DFT results

orthorhombic intermetallic Ir2In3 in Immm by r²SCAN -> L* 71, a* value 5, CIELAB b* 9, chroma C* 10
CaCl2 in P42/mnm by r2SCAN+rVV10 -> occupation n_3p per Cl atom 5.8, VBM-referenced center of mass of the occupied Cl 3p partial DOS -1.25 eV
orthorhombic intermetallic SrMg2 in Imma by r²SCAN -> DOS at EF 0.63 per eV per atom
Ag(100) on a SiS2(010) substrate by r2SCAN+rVV10 with HSE06 band edges (remark: this method failed a lab check: a barrier's change between two metals on one substrate) -> Schottky barrier to the conduction band 0.647 eV, Schottky barrier to the valence band 3.23 eV
AgCuAl2Se4 in I-42m by r²SCAN -> hull distance 34 meV/atom, cohesion energy 3.72 eV per atom, calculated density 4.88 g/cm^3
MnGeO3 in C2/c by r2SCAN+U -> average frequency weighted by the Mn partial VDOS 186 1/cm, average frequency weighted by the Ge partial VDOS 293 1/cm, average frequency weighted by the O partial VDOS 457 1/cm
cubic rubidium manganese tin chloride (Rb2MnSnCl6) in Fm-3m by r2SCAN+U+rVV10 -> hull distance 41 meV/atom, calculated density 3.17 g/cm^3, spin-orbit-corrected formation energy per atom -1.735 eV per atom
orthorhombic HfSi2GeO8 in Cmm2, external pressure of 1.5 GPa by r²SCAN -> mean atomic volume 9.3 Å³ per atom
orthorhombic gold niobium sulfide (AuNbS3) in Cmcm by r²SCAN -> K/μ 2.18, compressional wave velocity 4.78 km/s, speed of sound (transverse waves) 2.55 km/s, Debye velocity 2.85 km/s, Debye temperature θD 320 K, minimum lattice thermal conductivity 0.78 W/m·K
monoclinic CoRb2Br2F2 in C2/m by r2SCAN+U+rVV10 -> average Bader volume of Rb 26.3 Å³, average Bader volume of Co 11.2 Å³, average Bader volume of Br 37.1 Å³, average Bader volume of F 15.5 Å³
orthorhombic lanthanum yttrium rhodium germanide (LaYRhGe) in Amm2 by r²SCAN -> imaginary part of the interband dielectric function at 0.5 eV 17, imaginary part of the interband dielectric function at 0.75 eV 22, imaginary part of the interband dielectric function at 1 eV 21, imaginary part of the interband dielectric function at 1.25 eV 20, imaginary part of the interband dielectric function at 1.5 eV 19, imaginary part of the interband dielectric function at 2 eV 19
tetragonal mercury beryllium telluride (HgBeTe2) in I-42d, temperature: 300, mass of: Hg, mass: 65.4 by Boltzmann equation in r2SCAN+rVV10, with Hg's mass set to 65.4 -> r2SCAN Boltzmann-transport lattice thermal conductivity κ_lat at 300 K, averaged over x, y and z, with the mass of one element artificially changed 3.45 W/m·K, lattice thermal conductivity along the most conductive direction at 300 K (BTE, r2SCAN, atomic mass of one element changed) 3.68 W/m·K, κ_lat along the lowest-conductivity axis (T = 300 K, BTE, r²SCAN, mass of one atomic species changed) 3.00 W/m·K, lattice thermal conductivity anisotropy κ_max/κ_min at 300 K with one element's mass changed (BTE, r2SCAN) 1.23, r2SCAN BTE isotope-pure κph at T = 300 K, averaged over directions, with one element assigned a different mass 3.49 W/m·K, average frequency-normalised phonon broadening at 300 K from Boltzmann transport in r2SCAN with a modified mass for one element 1.71 %
tetragonal titanium niobium ruthenium boride (TiNb5Ru10B4) in P4/m by r²SCAN -> mean net atomic charge of Ti from Bader analysis 1.44 e, mean net atomic charge of Nb from Bader analysis 1.34 e, mean net atomic charge of Ru from Bader analysis -0.70 e, mean net atomic charge of B from Bader analysis -0.27 e
ZnAs in Pbca by r2SCAN+SOC (remark: The undoped crystal's own electrons and holes change the coefficient by 10 μV/K or more up to 10¹⁸ per cm³ at 600 K and up to 10¹⁹ at 900 K, and the second set's often at heavier doping and lower temperature too. Those values hang on the gap, and on giving electrons and holes the same relaxation time. r2SCAN usually makes a gap too narrow. HSE06 gives these bands a gap of 0.90 eV) -> intrinsic electron or hole concentration at 300 K 9.4e+13 cm^-3, intrinsic electron or hole concentration at 600 K 1.1e+17 cm^-3, intrinsic electron or hole concentration at 900 K 1.6e+18 cm^-3
tetragonal zirconium vanadium oxide (ZrVO4) in I4_1md by r2SCAN+U shifted to the HSE06 gap -> calculated offset of the absorption onset above the band gap 0.15 eV, direct absorption edge (α = 10 μm⁻¹) 2.42 eV, direct absorption coefficient at 589 nm 0.00 per μm, limiting efficiency of a 0.5-micrometre-thick solar cell based on the direct absorption spectrum 15.6 %
cubic intermetallic BaLaRh4 in F-43m by r²SCAN -> L* 79, a* value 5, CIELAB b* 7, chroma C* 9
tetragonal silver tin telluride (AgSn4Te5) in I4/mmm by r2SCAN+rVV10 -> bulk modulus B0 49 GPa
tetragonal intermetallic FeNi12Zn3 in P4/mmm by r²SCAN -> plasma frequency ωp 4.86 eV, root-mean-square Fermi velocity 3.83 ×10⁵ m/s, resistivity–mean free path product (ρλ) 10.2 ×10⁻¹⁶ Ω m², min. plasma freq. 4.44 eV, max. plasma freq. 5.06 eV, product of resistivity and electron mean free path along the most favourable axis 9.27 ×10⁻¹⁶ Ω m²
monoclinic aluminum niobium oxide (AlNbO4) in P2/c by PET-OMAD-S (machine-learned potential) -> Debye temperature derived from elastic moduli 619.1 K
Hf2TiC2 in Pmmn by r²SCAN -> average Bader volume of Hf 13.5 Å³, average Bader volume of Ti 15.1 Å³, average Bader volume of C 14.1 Å³
monoclinic zinc nickel tungsten oxide (Zn2NiWO6) in P2_1/c by HSE06 -> largest unsigned sphere-projected magnetic moment among nickel sites 1.71 μB
thortveitite-type Yb2Si2O7 by HSE06 -> calculated minimum vertical gap between the valence and conduction bands 4.80 eV
BiZnVO5 in P21/c by r²SCAN -> hull distance 11 meV/atom, cohesion energy 4.81 eV per atom, calculated density 6.03 g/cm^3, spin-orbit-corrected formation energy per atom -1.928 eV per atom
Cu3Sn(100) on a CuGaTe2(110) substrate by r2SCAN+rVV10 with HSE06 band edges (remark: this method failed a lab check: a barrier's change between two metals on one substrate) -> Schottky barrier to the conduction band 0.66 eV, Schottky barrier to the valence band 0.54 eV